{"compound": "AgRu2(P2O7)2 (0 0 1) surface", "space_group": "P-1", "system": "top layer half a layer of AgRu, then O", "method": "DFT (r2SCAN)", "perpendicular relaxation of the outermost ruthenium atoms away from the slab's central plane [Å]": -0.69, "perpendicular relaxation of the outermost silver atoms away from the slab's central plane [Å]": -0.45}
{"compound": "Ti2MoC2", "space_group": "C2/m", "system": "(20-1) surface, ending in Mo over Ti2C2", "method": "DFT (r2SCAN)", "perpendicular relaxation of the outermost molybdenum atoms away from the slab's central plane [Å]": -0.61}